DFT results

Ni4PdPt [No. 47] was studied in r2SCAN meta-GGA, where its logarithmic derivative of the magnetic moment with respect to volume equals 0.67 and its bulk modulus −V(∂P/∂V) equals 209 GPa.
YbCd4O(BO3)3 [No. 8] was studied in r2SCAN meta-GGA, where its logarithmic derivative of the magnetic moment with respect to volume equals 0.02 and its bulk modulus −V(∂P/∂V) equals 128 GPa.